Simulation summary

With LDA (VWN), we obtain for Ag2ZnGe [F-43m] a density of electronic states g(E) within roughly 0.2 eV on either side of the Fermi level of 0.388 states/eV per atom and a Fermi velocity averaged over the Fermi surface of 8.429 10⁵ m/s.
Calculations on Zr4CAs4(100) [I4/mmm] (9.3 Å film) with GGA-PBE yield a valence band maximum below the vacuum level of 4.43 eV.
Calculations on Sm3Ta2N6 [I4/mmm] with r²SCAN yield an atomic volume of 14.3 Å3/atom.
Calculations on lithium tetrafluoroborate (LiBF4) [I-4] with HSE06 yield a magnetic moment per atom of 0.00 μB per atom.